Sr2GaGeP in Cmc21
functional: hybrid DFT (HSE06)
conventional cell volume: 538.0 Å³
number of atoms in the cell: 20

ordered PdSe₀.₅S₁.₅ in Cc, No. 9
functional: r2SCAN+rVV10
conventional cell volume: 490.3 Å³
number of atoms in the cell: 24